{"formula": "C12H12Br2Cl2CuN2", "sg": "No. 2", "xc": "HSE06+D3(BJ)", "unit cell volume [Å³]": 372.6, "number of formula units Z": 1}
{"formula": "Ta3Zr2CN4", "sg": "No. 156", "xc": "rVV10", "volume of the conventional unit cell [Å³]": 118.9, "number of formula units Z": 1}
{"formula": "cubic KMnF3", "xc": "r2SCAN0", "conventional cell volume (5 atoms) [Å³]": 72.25, "volume per atom [Å³]": 14.45}
{"formula": "Zn2AlNO2", "sg": "No. 36", "xc": "HSE06", "unit cell volume [Å³]": 273.1, "number of formula units Z": 4, "volume per atom [Å³]": 11.38}